r²SCAN predicts that the orthorhombic Ni3LuB2 (101) surface (Cmmm) (ISPIN = 1) has a surface energy γ of 2.10 J m-2.